First-principles data

tetragonal Cd2Hg2Se3Te [P-4m2] by Stillinger-Weber (force field) -> C44 25.85 GPa, ν_VRH 0.306, vL (polycrystal) 3.332 km/s, polycrystalline transverse sound velocity 1.762 km/s, elastic-constant Debye temperature TD 190.4 K
orthorhombic zirconium cobalt germanide ZrCoGe [Pnma] by r2SCAN meta-GGA -> elastic modulus c11 258 GPa, elastic modulus c12 80.0 GPa, elastic modulus c13 94.0 GPa, elastic modulus c22 219 GPa, elastic modulus c23 130 GPa, elastic modulus c33 263 GPa
monoclinic magnesium aluminum silicide Mg2Al3Si2 [C2/m] by r2SCAN meta-GGA -> avg. Bader vol. (Mg) 6.5 Å^3, avg. Bader vol. (Al) 16.2 Å^3, avg. Bader vol. (Si) 30.7 Å^3
CaCuGe2O6 [C2/c] by r2SCAN+U with independent particles and r2SCAN+U's gap, at long wavelengths -> static birefringence Δn (IPA) 0.069, n(0) (IPA) 1.93